[r2SCAN] CaSn2O5 (P-1), neutral tin vacancy (V_Sn), 2i site at (0.37, 0.74, 0.76), Sn-rich conditions: total magnetic moment change ΔM = 0.0 μB
[r²SCAN+U] MnSeO4 (Pnma), neutral Mn vacancy, Mn-rich: total magnetic moment change ΔM = 3 μB
[r2SCAN] BeCdSn2P4 (I-4), neutral tin vacancy (V_Sn), 2d position, fractional coordinates 0, 0.5, 0.75, Sn-rich chemical potential (remark: ends as P on Sn's site beside a vacancy of P): total magnetic moment change ΔM = 0.0 μB
[r²SCAN+rVV10] TiS2 (R-3m), neutral Ti vacancy, Ti-rich: total magnetic moment change ΔM = 0.0 μB
[r²SCAN+rVV10] ZnWO4 (C2/c), neutral tungsten vacancy (V_W), tungsten-rich environment: total magnetic moment change ΔM = 0.0 μB
[r²SCAN+U] CaNi2O4 (P2/c), neutral O vacancy, site 4g at 0.3 0.18 0.59, O-rich: total magnetic moment change ΔM = 0.0 μB
[r²SCAN+rVV10] Cs2SnSe2S (C2/m), neutral Sn vacancy, Sn-rich: total magnetic moment change ΔM = 0.0 μB
[r2SCAN] yavapaiite-type BaSn(PO4)2, neutral tin vacancy (V_Sn), tin-rich environment: total magnetic moment change ΔM = 0.0 μB
[r²SCAN+rVV10] C6H8CdCl2N2 (P2_1/m), neutral carbon vacancy (V_C), 4f position, fractional coordinates 0.21, 0.16, 0.52, C-rich chemical potential: total magnetic moment change ΔM = 0.0 μB
[r2SCAN] ZnIn2SnP4 (I-42m), neutral tin vacancy (V_Sn), tin-rich environment (remark: ends as P on Sn's site beside a vacancy of P): total magnetic moment change ΔM = 0.0 μB
[r2SCAN] MgMo2O7 (P2_1/c), neutral molybdenum vacancy (V_Mo), lattice site 4e, (x, y, z) = (0.29, 0.13, 0.13), at the Mo-rich chemical potential: total magnetic moment change ΔM = 0.0 μB
[r²SCAN+U] Ni(VO)2(PO4)2·4H2O (I4/m), neutral H vacancy, H-rich: total magnetic moment change ΔM = -1 μB